Simulation summary

Formula & Space group & Method & Result \\
\hline
orthorhombic ZrSi2C3 & Imm2, No. 44 & DFT-PBEsol & cell volume 144.4 Å³; number of atoms in the cell 12 \\
trigonal KHgUCl6 & P-31c, No. 163 & r2SCAN+rVV10 & volume of the conventional unit cell (Z = 2) 622.1 Å³ \\